With r2SCAN with the gap of HSE06, with independent particles, we obtain for SrBi4Ta2O11Te (Pmc21) (gap: HSE06, wavelength: 248, period: 100, width: 30, height: 180) a real part of the film's complex refractive index at 248 nm of 2.76 and an extinction coefficient k of the film at 248 nm of 1.59.